Calculations on Cd(OH)2·2H2O (space group C2/m) with r²SCAN+rVV10 yield a unit-cell volume of 180.6 Å³ and a number of formula units Z of 2.

With PBE, we obtain for Cs2PdC2 (space group P-3m1) a unit cell volume (Z = 1) of 151.1 Å³.

With r²SCAN, we obtain for CsLaAu4 (space group P4/nbm) a volume of the conventional unit cell of 341.3 Å³ and a number of formula units Z of 2.

With PBEsol, we obtain for B2AlP2As (space group P3m1) a cell volume of 90.14 Å³ and a number of formula units Z of 1.

Calculations on Rb2LiFe2S4 (space group C2/m) with r²SCAN yield a unit cell volume (Z = 4) of 849.6 Å³.

Calculations on Ta3NbC4 (space group P4/mmm) with PBE yield a conventional cell volume of 89.75 Å³, a number of atoms in the cell of 8 and a volume per atom of 11.22 Å³.

Calculations on Sr2CuO2Br2 (space group I4/mmm) with LDA yield a unit-cell volume (Z = 2) of 254.9 Å³.

With r²SCAN, we obtain for Pa2VF11 (space group C2/c) a volume of the unit cell (Z = 4) of 883.1 Å³.

Calculations on defect chalcopyrite Hg2SnSe4 with HSE06 yield a cell volume (14 atoms) of 409.5 Å³ and a volume per atom of 29.25 Å³.

Calculations on CoRuAg3Cu3 (space group P2/m) with PBEsol yield a cell volume V of 217.3 Å³ and a number of formula units Z of 2.

Calculations on Cd4Hg2SSe5 (space group P3m1) with r²SCAN yield a volume of the conventional unit cell (12 atoms) of 343.1 Å³.

Calculations on CsCl-type AgLa (space group Pm-3m) with PBEsol yield a unit cell volume of 52.83 Å³ and a number of atoms in the cell of 2.